DFT results

compound & space group & case & theory & result \\
\hline
Ca8N4S & F-43m & - & r2SCAN meta-GGA & root-mean-square displacement of Ca along one axis at 0 K 0.051 Å; root-mean-square displacement of N along one axis at 0 K 0.064 Å; root-mean-square displacement of S along one axis at 0 K 0.058 Å \\
Ca2Mg2In2N & I41/amd & (100) slab, Ca2Mg2In2N termination above Ca2Mg2In2N & r2SCAN meta-GGA & surface energy 0.70 J m-2 \\
PtIn6Ga2O8 & Fm-3m & - & r2SCAN meta-GGA & average second-order on-site IFC of Pt atoms 356 N/m; average second-order on-site IFC of In atoms 189 N/m; average second-order on-site IFC of Ga atoms 291 N/m; average second-order on-site IFC of O atoms 171 N/m \\
LiMg2Tl & Fm-3m & - & r2SCAN meta-GGA & elastic stiffness C11 51.3 GPa; elastic stiffness C12 33.3 GPa; elastic stiffness C44 35.9 GPa \\